{"formula": "SnBa2Br", "sg": "C2/m, No. 12", "xc": "r²SCAN+rVV10", "ρλ product along the least favorable axis [×10⁻¹⁶ Ω m²]": 910}
{"formula": "Ga2Zn3Ag2", "sg": "C2/m, No. 12", "xc": "DFT (r2SCAN)", "ρλ product along the least favorable axis [×10⁻¹⁶ Ω m²]": 15.4}
{"formula": "Sc6P3Se2S", "sg": "C2/m, No. 12", "xc": "DFT (r2SCAN)", "ρλ product along the least favorable axis [×10⁻¹⁶ Ω m²]": 24.0}
{"formula": "Ga2Au8Sc", "sg": "C2/m, No. 12", "xc": "DFT (r2SCAN)", "ρλ product along the least favorable axis [×10⁻¹⁶ Ω m²]": 35.2}
{"formula": "GaPt3B", "sg": "P21/m, No. 11", "xc": "DFT (r2SCAN)", "ρλ product along the least favorable axis [×10⁻¹⁶ Ω m²]": 30.1}
{"formula": "Pd2ZrLa", "sg": "P4/mmm, No. 123", "xc": "DFT (r2SCAN)", "ρλ product along the least favorable axis [×10⁻¹⁶ Ω m²]": 15.9}
{"formula": "InSc2Tl3Te6", "sg": "C2/m, No. 12", "xc": "r²SCAN+rVV10", "ρλ product along the least favorable axis [×10⁻¹⁶ Ω m²]": 146}
{"formula": "Au2PtLa3", "sg": "Immm, No. 71", "xc": "DFT (r2SCAN)", "ρλ product along the least favorable axis [×10⁻¹⁶ Ω m²]": 21.5}
{"formula": "Cu4Si", "sg": "I4/m", "xc": "DFT (r2SCAN)", "ρλ product along the least favorable axis [×10⁻¹⁶ Ω m²]": 9.31}
{"formula": "Y2PtCu3Ge4", "sg": "P-4m2", "xc": "DFT (r2SCAN)", "ρλ product along the least favorable axis [×10⁻¹⁶ Ω m²]": 19.9}
{"formula": "Bi5Sc6Sb", "sg": "C2/m, No. 12", "xc": "r²SCAN+rVV10", "ρλ product along the least favorable axis [×10⁻¹⁶ Ω m²]": 53.4}
{"formula": "InZn8Ni4", "sg": "I4/mmm, No. 139", "xc": "DFT (r2SCAN)", "ρλ product along the least favorable axis [×10⁻¹⁶ Ω m²]": 16.5}
{"formula": "Bi2PtMg8", "sg": "C2/m, No. 12", "xc": "DFT (r2SCAN)", "ρλ product along the least favorable axis [×10⁻¹⁶ Ω m²]": 51.1}
{"formula": "ZrRu2Zn", "sg": "P4/mmm", "xc": "DFT (r2SCAN)", "ρλ product along the least favorable axis [×10⁻¹⁶ Ω m²]": 9.10, "degree of transport spin polarisation [%]": 9}
{"formula": "Sr2Pt3ZnSi4", "sg": "P-4m2", "xc": "DFT (r2SCAN)", "ρλ product along the least favorable axis [×10⁻¹⁶ Ω m²]": 27.6}
{"formula": "Al3ZnSc2", "sg": "Pmm2, No. 25", "xc": "DFT (r2SCAN)", "ρλ product along the least favorable axis [×10⁻¹⁶ Ω m²]": 20.7}
{"formula": "SrPtGa2", "sg": "Cmcm", "xc": "DFT (r2SCAN)", "ρλ product along the least favorable axis [×10⁻¹⁶ Ω m²]": 21.7}
{"formula": "AgCuY4", "sg": "P4/mmm, No. 123", "xc": "DFT (r2SCAN)", "ρλ product along the least favorable axis [×10⁻¹⁶ Ω m²]": 49.5}
{"formula": "Mg6PtAu12", "sg": "R-3", "xc": "DFT (r2SCAN)", "ρλ product along the least favorable axis [×10⁻¹⁶ Ω m²]": 19.5}
{"formula": "RhNi3Mg4", "sg": "R-3m, No. 166", "xc": "DFT (r2SCAN)", "ρλ product along the least favorable axis [×10⁻¹⁶ Ω m²]": 18.5}
{"formula": "Ga6Cu6Zr", "sg": "Immm, No. 71", "xc": "DFT (r2SCAN)", "ρλ product along the least favorable axis [×10⁻¹⁶ Ω m²]": 17.6}
{"formula": "Y5Ir4Ag", "sg": "P4/mmm", "xc": "DFT (r2SCAN)", "ρλ product along the least favorable axis [×10⁻¹⁶ Ω m²]": 26.2}
{"formula": "AlGaAu2Ca", "sg": "I-4m2, No. 119", "xc": "DFT (r2SCAN)", "ρλ product along the least favorable axis [×10⁻¹⁶ Ω m²]": 15.1}
{"formula": "Zn5TaZr6", "sg": "Immm, No. 71", "xc": "DFT (r2SCAN)", "ρλ product along the least favorable axis [×10⁻¹⁶ Ω m²]": 18.4}
{"formula": "Zn9Pt2Y3", "sg": "Immm, No. 71", "xc": "DFT (r2SCAN)", "ρλ product along the least favorable axis [×10⁻¹⁶ Ω m²]": 34.2}
{"formula": "Fe3Ge", "sg": "Pmmn, No. 59", "xc": "DFT (r2SCAN)", "ρλ product along the least favorable axis [×10⁻¹⁶ Ω m²]": 13.4, "degree of transport spin polarisation [%]": 76}
{"formula": "GaIrMg", "sg": "I212121, No. 24", "xc": "DFT (r2SCAN)", "ρλ product along the least favorable axis [×10⁻¹⁶ Ω m²]": 34.3}
{"formula": "SrPdAl2", "sg": "Cmcm", "xc": "DFT (r2SCAN)", "ρλ product along the least favorable axis [×10⁻¹⁶ Ω m²]": 22.4}
{"formula": "Ca2Pd4GaGe3", "sg": "P-4m2", "xc": "DFT (r2SCAN)", "ρλ product along the least favorable axis [×10⁻¹⁶ Ω m²]": 22.2}
{"formula": "GaTaTiC", "sg": "P-6m2, No. 187", "xc": "DFT (r2SCAN)", "ρλ product along the least favorable axis [×10⁻¹⁶ Ω m²]": 26.2}
{"formula": "Y3S2", "sg": "R-3c, No. 167", "xc": "DFT (r2SCAN)", "ρλ product along the least favorable axis [×10⁻¹⁶ Ω m²]": 72.3}
{"formula": "SnSc4AsTe2", "sg": "P2/m, No. 10", "xc": "DFT (r2SCAN)", "ρλ product along the least favorable axis [×10⁻¹⁶ Ω m²]": 29.1}